| Formula | Symmetry | Theory | Static refractive index n(0) | High-frequency relative permittivity | Refractive index at 589 nm | Long-wavelength refractive-index anisotropy | Double refraction for 589 nm light | Abbe number |
|---|---|---|---|---|---|---|---|---|
| C$_4$H$_{14}$N$_2$O$_{11}$S$_2$U | C2/c, no. 15 | r²SCAN+rVV10 shifted to the HSE06 gap | 1.65 | 2.73 | 1.67 | 0.061 | 0.058 | 42 |